Simulation summary

r2SCAN run on BaLa5In3 (P-62m) finished: distance to the convex hull = 25 meV/atom, cohesive energy = 3.67 eV per atom, N(EF) = 0.65 per eV per atom, band-structure Sommerfeld coefficient γ_band = 13.77 mJ/(mol K²), crystallographic density Dx = 6.34 g/cm³
r2SCAN run on Mg12In5Bi2 (C2/m, No. 12) finished: distance to the convex hull = 108 meV/atom, cohesive energy = 2.03 eV per atom, N(EF) = 0.39 per eV per atom, band-structure Sommerfeld coefficient γ_band = 17.3 mJ/(mol K²), crystallographic density Dx = 4.60 g/cm³, E_form (SOC) = -0.071 eV per atom
r2SCAN run on Mg8IrAu2 (C2/m) finished: distance to the convex hull = 28 meV/atom, cohesive energy = 2.91 eV per atom, N(EF) = 0.35 per eV per atom, band-structure Sommerfeld coefficient γ_band = 9.0 mJ/(mol K²), crystallographic density Dx = 6.23 g/cm³, E_form (SOC) = -0.401 eV per atom
r2SCAN run on Sr2Au2Sn (C2/c, No. 15) finished: distance to the convex hull = 21 meV/atom, cohesive energy = 3.54 eV per atom, N(EF) = 0.23 per eV per atom, band-structure Sommerfeld coefficient γ_band = 2.65 mJ/(mol K²), crystallographic density Dx = 8.40 g/cm³, E_form (SOC) = -0.798 eV per atom
r2SCAN run on Y8PtZn2 (C2/m, No. 12) finished: distance to the convex hull = 67 meV/atom, cohesive energy = 4.14 eV per atom, N(EF) = 0.74 per eV per atom, band-structure Sommerfeld coefficient γ_band = 19.1 mJ/(mol K²), crystallographic density Dx = 5.80 g/cm³, E_form (SOC) = -0.354 eV per atom
r2SCAN run on YSc3Mg3 (P6_3/m, No. 176) finished: distance to the convex hull = 64 meV/atom, cohesive energy = 3.04 eV per atom, N(EF) = 0.84 per eV per atom, band-structure Sommerfeld coefficient γ_band = 13.79 mJ/(mol K²), crystallographic density Dx = 2.80 g/cm³
r2SCAN run on NbNiB2 (Pnma, No. 62) finished: distance to the convex hull = 11 meV/atom, cohesive energy = 6.53 eV per atom, N(EF) = 0.43 per eV per atom, band-structure Sommerfeld coefficient γ_band = 4.04 mJ/(mol K²), crystallographic density Dx = 7.48 g/cm³
r2SCAN+rVV10 run on CuTeSe4 (P2/c, No. 13) finished: distance to the convex hull = 120 meV/atom, cohesive energy = 2.87 eV per atom, N(EF) = 0.45 per eV per atom, band-structure Sommerfeld coefficient γ_band = 6.36 mJ/(mol K²), crystallographic density Dx = 5.54 g/cm³, E_form (SOC) = 0.038 eV per atom
r2SCAN run on Sc3Pt4Ga4 (Immm, No. 71) finished: distance to the convex hull = 93 meV/atom, cohesive energy = 5.20 eV per atom, N(EF) = 0.59 per eV per atom, band-structure Sommerfeld coefficient γ_band = 15.4 mJ/(mol K²), crystallographic density Dx = 10.31 g/cm³, E_form (SOC) = -0.993 eV per atom
r2SCAN run on hcp Au finished: distance to the convex hull = 4 meV/atom, cohesive energy = 3.42 eV per atom, N(EF) = 0.28 per eV per atom, band-structure Sommerfeld coefficient γ_band = 0.66 mJ/(mol K²), crystallographic density Dx = 18.62 g/cm³, E_form (SOC) = 0.005 eV per atom [experiment: Au (Fm-3m): cohesive energy = 3.82 eV per atom (298 K), Sommerfeld coefficient = 0.753 mJ/(mol K²), density = 19.32 g/cm³ (cast)]
r2SCAN run on ZrTa5Nb6 (Immm, No. 71) finished: distance to the convex hull = 43 meV/atom, cohesive energy = 6.97 eV per atom, N(EF) = 1.44 per eV per atom, band-structure Sommerfeld coefficient γ_band = 40.8 mJ/(mol K²), crystallographic density Dx = 11.69 g/cm³, E_form (SOC) = 0.034 eV per atom
r2SCAN+rVV10 run on La8Si3Sb3 (C2) finished: distance to the convex hull = 7 meV/atom, cohesive energy = 5.10 eV per atom, N(EF) = 0.99 per eV per atom, band-structure Sommerfeld coefficient γ_band = 32.8 mJ/(mol K²), crystallographic density Dx = 6.06 g/cm³, E_form (SOC) = -1.053 eV per atom
r2SCAN run on CaMg4Ga2 (P4_2/mnm, No. 136) finished: distance to the convex hull = 16 meV/atom, cohesive energy = 2.33 eV per atom, N(EF) = 0.44 per eV per atom, band-structure Sommerfeld coefficient γ_band = 7.28 mJ/(mol K²), crystallographic density Dx = 2.92 g/cm³
r2SCAN run on Ce5YS6 (C2/m, No. 12) finished: distance to the convex hull = 4 meV/atom, cohesive energy = 5.81 eV per atom, N(EF) = 0.80 per eV per atom, band-structure Sommerfeld coefficient γ_band = 22.7 mJ/(mol K²), crystallographic density Dx = 5.70 g/cm³
r2SCAN run on YCo2CP (Cmcm, No. 63) finished: distance to the convex hull = 110 meV/atom, cohesive energy = 5.55 eV per atom, N(EF) = 0.54 per eV per atom, band-structure Sommerfeld coefficient γ_band = 6.40 mJ/(mol K²), crystallographic density Dx = 6.61 g/cm³
r2SCAN+rVV10 run on Tl3Br7F (Cm) finished: distance to the convex hull = 79 meV/atom, cohesive energy = 2.38 eV per atom, N(EF) = 0.23 per eV per atom, band-structure Sommerfeld coefficient γ_band = 5.9 mJ/(mol K²), crystallographic density Dx = 5.86 g/cm³, E_form (SOC) = -0.693 eV per atom
r2SCAN run on BaSn3 (P63/mmc) finished: distance to the convex hull = 28 meV/atom, cohesive energy = 3.45 eV per atom, N(EF) = 0.40 per eV per atom, band-structure Sommerfeld coefficient γ_band = 3.80 mJ/(mol K²), crystallographic density Dx = 6.34 g/cm³, E_form (SOC) = -0.495 eV per atom [experiment: formation enthalpy = -189 kJ/mol (from Ba and grey Sn)]
r2SCAN+rVV10 run on SrLaSeS (R3m, No. 160) finished: distance to the convex hull = 76 meV/atom, cohesive energy = 5.34 eV per atom, N(EF) = 0.43 per eV per atom, band-structure Sommerfeld coefficient γ_band = 4.00 mJ/(mol K²), crystallographic density Dx = 5.10 g/cm³
r2SCAN run on SrNiRhSb2 (P4/nmm, No. 129) finished: distance to the convex hull = 0.0 meV/atom, cohesive energy = 4.08 eV per atom, N(EF) = 0.59 per eV per atom, band-structure Sommerfeld coefficient γ_band = 6.95 mJ/(mol K²), crystallographic density Dx = 7.72 g/cm³, E_form (SOC) = -0.683 eV per atom
r2SCAN run on La2Pd4Ga3Sn (P-4m2) finished: distance to the convex hull = 9 meV/atom, cohesive energy = 4.47 eV per atom, N(EF) = 0.57 per eV per atom, band-structure Sommerfeld coefficient γ_band = 13.5 mJ/(mol K²), crystallographic density Dx = 8.40 g/cm³, E_form (SOC) = -0.861 eV per atom
r2SCAN run on Cm6OsO12 (R-3, No. 148) finished: distance to the convex hull = 0.0 meV/atom, cohesive energy = 6.47 eV per atom, N(EF) = 0.67 per eV per atom, band-structure Sommerfeld coefficient γ_band = 1.90 ×10⁻⁴ k_B/K per atom, crystallographic density Dx = 11.21 g/cm³, total magnetic moment = 0.00 μB per formula unit
r2SCAN run on Pd5In2 (Pnma, No. 62) finished: distance to the convex hull = 4 meV/atom, cohesive energy = 4.14 eV per atom, N(EF) = 0.25 per eV per atom, band-structure Sommerfeld coefficient γ_band = 4.06 mJ/(mol K²), crystallographic density Dx = 11.15 g/cm³
r2SCAN run on Ni2AuZn (P4/mmm, No. 123) finished: distance to the convex hull = 47 meV/atom, cohesive energy = 3.64 eV per atom, N(EF) = 0.84 per eV per atom, band-structure Sommerfeld coefficient γ_band = 7.92 mJ/(mol K²), crystallographic density Dx = 12.29 g/cm³, E_form (SOC) = -0.106 eV per atom
r2SCAN run on LiSr4Ag3 (Pmm2, No. 25) finished: distance to the convex hull = 9 meV/atom, cohesive energy = 2.38 eV per atom, N(EF) = 0.63 per eV per atom, band-structure Sommerfeld coefficient γ_band = 11.84 mJ/(mol K²), crystallographic density Dx = 4.30 g/cm³
r2SCAN+rVV10 run on Cs2BeVS4 (Fddd, No. 70) finished: distance to the convex hull = 46 meV/atom, cohesive energy = 4.18 eV per atom, N(EF) = 0.36 per eV per atom, band-structure Sommerfeld coefficient γ_band = 6.80 mJ/(mol K²), crystallographic density Dx = 3.31 g/cm³
r2SCAN run on Sc12Ni5In (Immm, No. 71) finished: distance to the convex hull = 0.0 meV/atom, cohesive energy = 4.48 eV per atom, N(EF) = 0.93 per eV per atom, band-structure Sommerfeld coefficient γ_band = 39.4 mJ/(mol K²), crystallographic density Dx = 4.44 g/cm³
r2SCAN run on Y12Fe6In (Im-3, No. 204) finished: distance to the convex hull = 83 meV/atom, cohesive energy = 4.22 eV per atom, N(EF) = 0.84 per eV per atom, band-structure Sommerfeld coefficient γ_band = 37.6 mJ/(mol K²), crystallographic density Dx = 5.29 g/cm³
r2SCAN run on CaAg5 (P6/mmm) finished: distance to the convex hull = 9 meV/atom, cohesive energy = 2.89 eV per atom, N(EF) = 0.35 per eV per atom, band-structure Sommerfeld coefficient γ_band = 4.92 mJ/(mol K²), crystallographic density Dx = 7.72 g/cm³
r2SCAN run on Sc3PdCu2 (P-3m1, No. 164) finished: distance to the convex hull = 3 meV/atom, cohesive energy = 4.48 eV per atom, N(EF) = 0.64 per eV per atom, band-structure Sommerfeld coefficient γ_band = 9.06 mJ/(mol K²), crystallographic density Dx = 5.90 g/cm³
r2SCAN run on Sr2Au4In3Ga (P-4m2) finished: distance to the convex hull = 45 meV/atom, cohesive energy = 3.33 eV per atom, N(EF) = 0.43 per eV per atom, band-structure Sommerfeld coefficient γ_band = 10.1 mJ/(mol K²), crystallographic density Dx = 9.43 g/cm³, E_form (SOC) = -0.608 eV per atom
r2SCAN run on LaRh2Bi (Pnma) finished: distance to the convex hull = 98 meV/atom, cohesive energy = 4.86 eV per atom, N(EF) = 0.80 per eV per atom, band-structure Sommerfeld coefficient γ_band = 7.56 mJ/(mol K²), crystallographic density Dx = 10.62 g/cm³, E_form (SOC) = -0.557 eV per atom
r2SCAN+rVV10 run on Sc3Bi2Se (C2/m) finished: distance to the convex hull = 41 meV/atom, cohesive energy = 4.56 eV per atom, N(EF) = 0.43 per eV per atom, band-structure Sommerfeld coefficient γ_band = 6.06 mJ/(mol K²), crystallographic density Dx = 7.14 g/cm³, E_form (SOC) = -1.140 eV per atom